Simulation summary

Formula  Space group  Theory  Remark  Result
FeCoB2  Pmn21  TPSS  -  total magnetic moment 1.14 μB per formula unit
Bi2W2O9  Pbcn  r2SCANh  -  net moment per formula unit 0.00 μB
ErPt  Pnma  HSE06  other calculations of this phase find no net moment  total magnetic moment 3.11 μB per formula unit
YAgCd  P6̄2m  PBEsol  -  net magnetic moment 0.00 μB/formula unit